Li2RhGa (space group F-43m) / vdW-DF-cx / cell volume V (Z = 4) 214.8 Å³
Cu2SnP2 (space group P-3m1) / MACE-MPA-0 (machine-learned potential) / volume of the unit cell 86.64 Å³ / number of formula units Z 1
Y2Zn16In (space group R3m) / r2SCAN / volume of the unit cell (hexagonal axes) 908.6 Å³ / number of atoms in the cell 57
W3Mo2 (space group Fmmm) / PET-OMAD-S (machine-learned potential) / cell volume 311.3 Å³ / number of formula units Z 4
Pb2HfNbO6 (space group P4/mmm) / PBEsol / cell volume 135.2 Å³ / number of atoms in the cell 10
In2Ga3BSb6 (space group Pmm2) / r2SCAN / unit cell volume (Z = 1) 346.6 Å³ / volume per atom 28.88 Å³
Pb2HfTiO6 (space group P4mm) / r2SCAN / conventional cell volume (10 atoms) 134.5 Å³ / volume per atom 13.45 Å³
Cd2Zn2Te3Se (space group R3m) / PET-OMAD-S (machine-learned potential) / unit cell volume (hexagonal axes) 708.6 Å³ / number of formula units Z 3 / volume per atom 29.53 Å³
HfTaNbC3 (space group Imm2) / PET-MAD-S 1.6 (machine-learned potential) / cell volume 138.0 Å³ / number of atoms in the cell 12 / volume per atom 11.50 Å³
ScTi2Mo2Ru2 (space group R-3m) / r2SCAN / unit-cell volume (hexagonal axes, Z = 3) 326.1 Å³
Pb4SiC3 (space group P-6m2) / r2SCAN+rVV10 / volume of the unit cell (Z = 1) 183.2 Å³ / volume per atom 22.90 Å³
NiPt (space group Pmmn) / r2SCAN / volume of the unit cell 52.84 Å³ / number of formula units Z 2
Ba3HfTi2O9 (space group Amm2) / PBEsol / unit cell volume 400.0 Å³ / number of formula units Z 2
GaB2P3 (space group I-4m2) / PBE / volume of the unit cell 173.4 Å³ / number of formula units Z 2
double perovskite Ba2CuOsO6 / SevenNet-0 (machine-learned potential) / unit cell volume (Z = 2) 279.4 Å³
LuVOs2 (space group Pm-3m) / r2SCAN / unit cell volume 253.6 Å³ / number of formula units Z 4